Calculated properties

PBEsol+U run on nickel tungsten oxide (NiWO4) (No. 14) (remark: other calculations of this phase find no net moment) finished: magnetic moment = 2.00 μB/formula unit
DFT-r2SCAN run on intermetallic Mn4CuAl3 (No. 139) finished: magnetic moment per formula unit = 12.14 μB
r2SCAN+rVV10 run on intermetallic Sc6Pd7Al16 (No. 225) (remark: the magnetic order is undecided) finished: total magnetic moment = 3.38 μB/formula unit
DFT-r2SCAN run on RaBaZr2O6 (P4/mmm) finished: net magnetic moment = 0.00 μB/formula unit